Formula  Symmetry  Theory  Result
orthorhombic potassium iron telluride K4FeTe3  Pnma  r2SCAN  volume of the unit cell (32 atoms) 1310 Å³
hexagonal niobium nitride Nb5N6  P63/mcm  r2SCAN  volume of the unit cell (Z = 2) 244.6 Å³